Q: What does hybrid DFT (HSE06) give for CrS6F2 (space group C2/m)?
A: The electronic permittivity is 4.30, the refractive index is 2.07, the birefringence is 0.301, the reflectance below the gap is 0.122 and the electronic polarisability is 20.8 Å³ per formula unit.

Q: What does hybrid DFT (HSE06) give for Sc₂VTe₄ (space group Cm)?
A: The electronic permittivity is 10.5, the refractive index is 3.24, the birefringence is 0.225, the reflectance below the gap is 0.279 and the electronic polarisability is 34.8 Å³ per formula unit.

Q: What does r2SCAN and HSE06 give for AgMgPt2O6 (space group Cmmm)?
A: The electronic permittivity is 7.06, the ionic permittivity is 4.39, the refractive index is 2.66, the birefringence is 0.147, the reflectance below the gap is 0.205 and the electronic polarisability is 18.4 Å³ per formula unit.

Q: What does hybrid DFT (HSE06) give for Rb3ScCl6 (space group Fm-3m)?
A: The electronic permittivity is 2.45, the refractive index is 1.56, the birefringence is 0.000, the reflectance below the gap is 0.048 and the electronic polarisability is 25.6 Å³ per formula unit.

Q: What does r2SCAN and r2SCAN+rVV10 give for barium oxide (BaO) (space group P6₃/mmc)?
A: The electronic permittivity is 3.45, the ionic permittivity is 14.4, the refractive index is 1.86, the birefringence is 0.018, the reflectance below the gap is 0.090 and the electronic polarisability is 5.27 Å³ per formula unit.
In experiments on BaO (Fm-3m), the electronic permittivity is 4 (298 K). In experiments on BaO (cubic, Fm-3m), the refractive index is 1.9841 (single crystal, at 589 nm, 298 K).

Q: What does DFT (r2SCAN) give for BiCuSF₂ (space group Cmcm)?
A: The electronic permittivity is 5.56, the ionic permittivity is 51.0, the refractive index is 2.36, the birefringence is 0.205, the reflectance below the gap is 0.163 and the electronic polarisability is 12.7 Å³ per formula unit.

Task: estimate the r2SCAN and HSE06 result for Ag(O2)F (space group C2221).
Answer: electronic permittivity 3.57, ionic permittivity 4.11, refractive index 1.89, birefringence 0.423, reflectance below the gap 0.095 and electronic polarisability 6.36 Å³ per formula unit

Task: estimate the r2SCAN and HSE06 result for copper(II) nitrate (Cu(NO₃)₂) (space group Pmn2₁).
Answer: electronic permittivity 2.52, ionic permittivity 1.76, refractive index 1.59, birefringence 0.114, reflectance below the gap 0.052 and electronic polarisability 9.49 Å³ per formula unit
In the lab, Cu(NO3)2 (phase not stated) shows a refractive index of 1.719 (at 589 nm, middle principal value).

Q: What does r2SCAN and r2SCAN+rVV10 give for In₇AlSb₈ (space group F4̄3m)?
A: The electronic permittivity is 14.4, the ionic permittivity is 1.93, the refractive index is 3.80, the birefringence is 0.000, the reflectance below the gap is 0.340 and the electronic polarisability is 106 Å³ per formula unit.

Q: What does HSE06, on the structure from r2SCAN+U give for calcite-type iron borate?
A: The electronic permittivity is 4.42.

Task: estimate the DFT (r2SCAN) result for Zn2SiO5 (space group Imm2).
Answer: electronic permittivity 2.75, ionic permittivity 2.83, refractive index 1.66, birefringence 0.077, reflectance below the gap 0.061 and electronic polarisability 9.55 Å³ per formula unit

Task: estimate the hybrid DFT (HSE06) result for Zn2Sc2O5 (space group R3m).
Answer: electronic permittivity 3.76, refractive index 1.94, birefringence 0.044, reflectance below the gap 0.102 and electronic polarisability 12.6 Å³ per formula unit

Q: What does DFT (r2SCAN) give for KNaSmTaO₅ (space group P4/nmm)?
A: The electronic permittivity is 3.26, the ionic permittivity is 9.13, the refractive index is 1.81, the birefringence is 0.051, the reflectance below the gap is 0.083 and the electronic polarisability is 13.7 Å³ per formula unit.

Q: What does DFT (r2SCAN) give for magnesium hexafluorogermanate (MgGeF₆) (space group Fm3̄m) (remark: has imaginary modes)?
A: The electronic permittivity is 1.88, the refractive index is 1.37, the birefringence is 0.000, the reflectance below the gap is 0.024, the electronic polarisability is 5.77 Å³ per formula unit and the highest polar longitudinal frequency is 729 cm-1.

Task: estimate the r2SCAN and r2SCAN+rVV10 result for GeOF₂ (space group Pnna).
Answer: electronic permittivity 2.22, ionic permittivity 1.92, refractive index 1.49, birefringence 0.067, reflectance below the gap 0.039 and electronic polarisability 3.91 Å³ per formula unit

Q: What does hybrid DFT (HSE06) give for Cs3Zr2I9 (space group P63/mmc)?
A: The electronic permittivity is 4.27, the refractive index is 2.07, the birefringence is 0.163, the reflectance below the gap is 0.121 and the electronic polarisability is 73.7 Å³ per formula unit.

Q: What does DFT (r2SCAN) give for Na2Zn(SeO4)2·2H2O (space group P-1)?
A: The electronic permittivity is 2.71, the ionic permittivity is 5.12, the refractive index is 1.64, the birefringence is 0.056, the reflectance below the gap is 0.059 and the electronic polarisability is 17.7 Å³ per formula unit.

Q: What does hybrid DFT (HSE06) give for Ca₃Cu₃(PO₄)₄ (space group P2₁/c)?
A: The electronic permittivity is 2.90, the refractive index is 1.70, the birefringence is 0.077, the reflectance below the gap is 0.068 and the electronic polarisability is 29.4 Å³ per formula unit.

Task: estimate the hybrid DFT (HSE06) result for TiSi2-type RuAl₂.
Answer: electronic permittivity 17.9, refractive index 4.23, birefringence 0.551, reflectance below the gap 0.382 and electronic polarisability 8.36 Å³ per formula unit

Q: What does hybrid DFT (HSE06) give for Li₂Nb₄O₁₁ (space group Cc)?
A: The electronic permittivity is 4.56, the lowest optical vibration at Γ is 61 cm⁻¹ and the highest vibration at Γ, with the longitudinal shift is 948 cm⁻¹.

Q: What does r2SCAN and r2SCAN+rVV10 give for lead(II) oxide (PbO) (space group Pmn2₁)?
A: The electronic permittivity is 6.63, the ionic permittivity is 27.2, the refractive index is 2.57, the birefringence is 0.235, the reflectance below the gap is 0.194 and the electronic polarisability is 5.85 Å³ per formula unit.
As measured, PbO (litharge, P4/nmm) has a refractive index of 2.665. As measured, PbO (massicot, Pbcm) has a size of the birefringence of 0.2.

Task: estimate the hybrid DFT (HSE06) result for CeHSe (space group P63/mmc).
Answer: electronic permittivity 7.38, refractive index 2.72, birefringence 0.012, reflectance below the gap 0.213 and electronic polarisability 9.27 Å³ per formula unit

Q: What does DFT (r2SCAN) give for Y₅ScN₆ (space group C2/m)?
A: The electronic permittivity is 9.74, the ionic permittivity is 101, the refractive index is 3.12, the birefringence is 0.009, the reflectance below the gap is 0.265 and the electronic polarisability is 30.1 Å³ per formula unit.

Task: estimate the hybrid DFT (HSE06) result for Sr₂Cu₂ZnO₂S₂ (space group I4/mmm).
Answer: electronic permittivity 5.41, refractive index 2.33, birefringence 0.061, reflectance below the gap 0.159 and electronic polarisability 20.1 Å³ per formula unit

Q: What does DFT (r2SCAN) give for spinel silver molybdate?
A: The electronic permittivity is 4.81, the ionic permittivity is 5.20, the refractive index is 2.19, the birefringence is 0.000, the reflectance below the gap is 0.139 and the electronic polarisability is 13.4 Å³ per formula unit.

Q: What does hybrid DFT (HSE06) give for Y2MnCrO6 (space group P21/c)?
A: The electronic permittivity is 4.82, the refractive index is 2.20, the birefringence is 0.088, the reflectance below the gap is 0.140 and the electronic polarisability is 14.9 Å³ per formula unit.

Task: estimate the r2SCAN and r2SCAN+rVV10 result for Ba₂GeSe₄ (space group P2₁/m).
Answer: electronic permittivity 5.49, ionic permittivity 9.90, refractive index 2.34, birefringence 0.076, reflectance below the gap 0.162 and electronic polarisability 30.7 Å³ per formula unit

Q: What does DFT (r2SCAN) give for CdSeO4 (space group Pmn21)?
A: The electronic permittivity is 3.30, the ionic permittivity is 4.78, the refractive index is 1.82, the birefringence is 0.010, the reflectance below the gap is 0.084 and the electronic polarisability is 8.40 Å³ per formula unit.

Task: estimate the hybrid DFT (HSE06) result for Lu5Y11O24 (space group P1).
Answer: electronic permittivity 3.57, refractive index 1.89, birefringence 0.002, reflectance below the gap 0.095 and electronic polarisability 64.3 Å³ per formula unit

Task: estimate the r2SCAN+U and HSE06 result for Ba2CoRuO6 (space group C2/m).
Answer: electronic permittivity 5.95, ionic permittivity 17.3, refractive index 2.44, birefringence 0.410, reflectance below the gap 0.175 and electronic polarisability 19.8 Å³ per formula unit

Task: estimate the hybrid DFT (HSE06) result for NbSe₂Cl₂ (space group P1̄).
Answer: electronic permittivity 5.38, refractive index 2.32, birefringence 0.372, reflectance below the gap 0.158 and electronic polarisability 16.8 Å³ per formula unit

Q: What does DFT (r2SCAN) give for Na3Th(PO4)(P2O7) (space group P-1)?
A: The electronic permittivity is 2.73, the ionic permittivity is 8.44, the refractive index is 1.65, the birefringence is 0.026, the reflectance below the gap is 0.061 and the electronic polarisability is 19.8 Å³ per formula unit.